Computed values

r2SCAN+rVV10 run on Sn3Te2Se [Immm, no. 71] finished: field gradient Vzz (Te) = -2.31 ×10²¹ V/m², field gradient's asymmetry (Te) = 0.46, field gradient Vzz (Se) = 3.42 ×10²¹ V/m²
r²SCAN run on Na2Eu2Ti3O10 [I4/mmm, no. 139] finished: field gradient Vzz (Na) = -0.70 ×10²¹ V/m², field gradient's asymmetry (Na) = 0.00, quadrupole coupling size (Na) = 1.76 MHz, highest NQR line (Na) = 0.882 MHz